{"formula": "Ca4Si2SeS7", "sg": "Pm", "xc": "r2SCANh", "computed E_g [eV]": 3.93}
{"formula": "VMo3S2Se6", "sg": "Pm, #6", "case": "under biaxial strain of +1.2% in the (001) plane", "xc": "r2SCAN+D3(BJ)", "computed E_g [eV]": 0.00}
{"formula": "Y0.5Gd1.5O3", "sg": "Ia-3", "case": "random alloy", "xc": "HSE06", "computed E_g [eV]": 5.27}
{"formula": "Mn4Ce3Si4", "sg": "Immm, #71", "xc": "r2SCAN", "computed E_g [eV]": 0.00}
{"formula": "SrHfO3", "sg": "Cmcm", "case": "-2% biaxial strain in the (001) plane", "xc": "PBEsol", "computed E_g [eV]": 3.81, "experiment": "unstrained SrHfO3 (cubic perovskite, Pm-3m): band gap 6.1 eV"}
{"formula": "C7H8N4S", "sg": "P21, #4", "case": "at a pressure of 2 GPa", "xc": "evGW@r2SCAN", "computed E_g [eV]": 4.98}
{"formula": "Sr2NF", "sg": "R3m, #160", "xc": "HSE06", "computed E_g [eV]": 2.45}
{"formula": "V2Ti", "sg": "I4/mmm, #139", "xc": "r2SCAN", "computed E_g [eV]": 0.00}
{"formula": "CaTiB2O6", "sg": "R-3, #148", "xc": "HSE06", "computed E_g [eV]": 4.91}
{"formula": "ZrO2", "sg": "Pca21", "case": "+2.4% shear strain between [001] and [010]", "xc": "HSE06", "computed E_g [eV]": 5.47, "experiment": "unstrained ZrO2 (phase not stated): band gap 5.8 eV (indirect)"}
{"formula": "A15 V3Si", "sg": "Pm-3n", "case": "+1.6% uniaxial strain along [111], other dimensions held", "xc": "rMS-RPBEl", "computed E_g [eV]": 0.00, "experiment": "unstrained V3Si (Pm-3n): band gap 0 eV (a metal, no gap)"}
{"formula": "VNbO4", "sg": "C2221, #20", "xc": "HSE06", "computed E_g [eV]": 1.11}
{"formula": "Bi8O8Te3S", "sg": "P4/mmm", "case": "+3% shear strain between [110] and [001]", "xc": "PBEsol", "computed E_g [eV]": 0.00}
{"formula": "Sn2HfO6", "sg": "P-31m, #162", "xc": "GW (G₀W₀@HSE06)", "computed E_g [eV]": 5.25}
{"formula": "A15 PbV3", "sg": "Pm-3n, #223", "xc": "HSE06", "computed E_g [eV]": 0.00, "experiment": "band gap 0 eV (A15, a metal, no gap)"}
{"formula": "PuLiCl5", "sg": "C2/c, #15", "xc": "r2SCAN+U", "computed E_g [eV]": 1.45}